Calculated properties

[SevenNet-l3i5 (machine-learned potential)] hcp iron: conventional cell volume (2 atoms) = 20.55 Å³, volume per atom = 10.28 Å³
[DFT (LDA)] Pb3SSe2 (C2/m): cell volume V = 314.2 Å³, number of atoms in the cell = 12
[DFT-PBE] BaYb2CuO5 (Pnma): volume of the conventional unit cell (Z = 4) = 494.3 Å³, volume per atom = 13.73 Å³
[DFT-PBEsol] TaRuCoMg (F-43m): volume of the unit cell = 224.9 Å³, number of formula units Z = 4
[SevenNet-0 (machine-learned potential)] Ti4C3O (R-3m): unit-cell volume (hexagonal axes, Z = 3) = 243.4 Å³
[r2SCAN+rVV10] Sc2TiSnO6 (R-3): cell volume V (hexagonal axes) = 810.6 Å³, number of formula units Z = 6, volume per atom = 13.51 Å³
[DFT (LDA)] ZrSnSe4 (P2/m): unit-cell volume = 146.6 Å³, number of atoms in the cell = 6
[PET-OMat-S (machine-learned potential)] NaAgTlAlS4 (I-4): unit cell volume = 400.4 Å³, number of formula units Z = 2
[SevenNet-0 (machine-learned potential)] Ga2Al3As4Bi (R3m): unit cell volume (hexagonal axes) = 755.8 Å³, number of atoms in the cell = 30, volume per atom = 25.19 Å³
[DFT (r2SCAN)] CuTlGa3 (P4/nmm): cell volume = 199.3 Å³, number of atoms in the cell = 10
[DFT (r2SCAN)] NbPtGa (F-43m): unit cell volume (12 atoms) = 218.8 Å³
[DFT (r2SCAN)] V6CrHg2 (I4/mmm): unit cell volume = 273.4 Å³, number of atoms in the cell = 18, volume per atom = 15.19 Å³
[rev-vdW-DF2] CsCl-type thallium iodide (Pm-3m): conventional cell volume = 74.13 Å³, number of atoms in the cell = 2, volume per atom = 37.07 Å³
[SCAN+rVV10] Pt2Zn (Fd-3m): unit cell volume = 384.8 Å³, number of formula units Z = 8
[PET-OMat-S (machine-learned potential)] AlTaC2 (P3m1): cell volume V = 146.1 Å³, number of formula units Z = 3, volume per atom = 12.17 Å³
[DFT-PBEsol] Tc3C (P-6m2): unit cell volume = 47.48 Å³, number of formula units Z = 1, volume per atom = 11.87 Å³
[DFT-PBE] CaBi2 (Cmcm): unit cell volume = 378.0 Å³, number of formula units Z = 4
[PBE+D3(BJ)] Mo2Re2S5Se3 (Pm): volume of the unit cell = 214.0 Å³, number of atoms in the cell = 12, volume per atom = 17.83 Å³
[r2SCAN+U] CuMgFeO3 (C2/m): volume of the conventional unit cell = 257.8 Å³, number of atoms in the cell = 24
[DFT (r2SCAN)] BaTi2PdAs4 (Cmcm): unit-cell volume (64 atoms) = 1370 Å³
[DFT (r2SCAN)] MnAgZn6 (P4/mmm): unit cell volume (Z = 1) = 114.9 Å³
[vdW-DF3-opt2] RbKZn2As2 (P-3m1): conventional cell volume = 161.6 Å³, number of formula units Z = 1
[DFT (LDA)] YNi4Sn6 (I-42m): cell volume V = 404.9 Å³, number of formula units Z = 2
[PET-MAD-S 1.6 (machine-learned potential)] SrPd2GaSn (P4/nmm): volume of the unit cell (Z = 2) = 218.5 Å³, volume per atom = 21.85 Å³